First-principles data

Q: What does r2SCAN+rVV10 give for Sn₂InTe₃ [Immm]?
A: The T_vis of a 10 nm film is 12 %, the hyperbolic window width is 0.00 eV and the ⟨ε_2^inter⟩ (800–2500 nm) is 33.

Task: estimate the r²SCAN result for Al₅ZnRu₄ [P4/mmm].
Answer: EFG tensor eigenvalue V_zz for Zn -6.16 ×10²¹ V/m², Zn-site field-gradient asymmetry parameter 0.00, Zn quadrupolar coupling magnitude 18.2 MHz and max. NQR freq. (Zn) 5.45 MHz

Task: estimate the r2SCAN with HSE06's shift result for a-Si₆₂C₃₈ (density 2.555 g/cm³) (remark: a learned potential made the glass; this method failed a lab check: refractive index).
Answer: optical constant n at 633 nm 3.352

Task: estimate the GGA-PBEsol result for a neutral Mg vacancy in MgLaSn [P63/mmc] (36-atom cell).
Answer: mean outward relaxation of the nearest neighbours around the defect -0.035 Å and largest atomic shift in the host crystal 0.604 Å

Task: estimate the PET-MAD-S 1.6 (machine-learned potential) result for CdLaPS [R-3m] (on the lattice of LaZnPS).
Answer: bulk modulus B 74 GPa

Q: What does r2SCAN with HSE06 band edges give for O on N's site in Mg3WN4 [Pmn21] (site 2a at 0 0.14 0.6, in the growth that favours it most)?
A: The formation energy with the Fermi level at midgap is 1.17 eV.

Task: estimate the r²SCAN result for Pt₂Co [P-3m1].
Answer: Fermi-level DOS including spin-orbit effects 0.83 per eV per atom and cohesion energy calculated with SO coupling 5.07 eV/atom

Task: estimate the HSE result for luzonite-type InGa3P4 [P-43m].
Answer: calculated smallest valence-to-conduction band separation at the same k-point 2.05 eV

Q: What does r²SCAN give for Bi₂SnRh₃ [Cmcm]?
A: The average volume of rhodium atoms by Bader partitioning is 19.1 Å^3, the average volume of tin atoms by Bader partitioning is 19.4 Å^3 and the average volume of bismuth atoms by Bader partitioning is 22.7 Å^3.

Task: estimate the r2SCAN+rVV10 result for a-Ge₄₃Te₅₇ (remark: a learned potential made the glass; this method failed its lab check; its conductivities tend to be low).
Answer: diffuson thermal conductivity (Allen-Feldman) at 300 K 0.153 W/m-K and D_th at 300 K 0.120 mm²/s

Q: What does LDA give for Fe₃W₂Si [P6₃/mmc] (spins up-up-down)?
A: The maximum atom-resolved spin moment is 0.684 Bohr magnetons.

Q: What does r²SCAN give for InCrTi₂ [P4/mmm]?
A: The partial DOS of Ti 3d states at E_F per eV and Ti atom is 0.39, the partial DOS of Cr 3d states at E_F per eV and Cr atom is 0.42, the partial DOS of In 5s states at E_F per eV and In atom is 0.006 and the partial DOS of In 5p states at E_F per eV and In atom is 0.11.